DFT results

Q: What does optB86b-vdW give for EuGa2Se4 (Fddd)?
A: The magnetic moment per formula unit is 0.00 μB.

Task: estimate the r²SCAN+D4 result for P₂O₂Cl₂F₂ (P2₁/m).
Answer: magnetic moment per formula unit 0.00 μB